| Formula | Space group | Theory | Lowest q = 0 optical phonon frequency ν_opt (minus sign if imaginary) [cm^-1] | Mean electronic dielectric constant ε∞ | Static refractive index n(0) averaged over directions |
|---|---|---|---|---|---|
| CdMgS2 | Pmn21 | r²SCAN+D3(BJ)-ATM | 49.29 | 4.516 | 2.125 |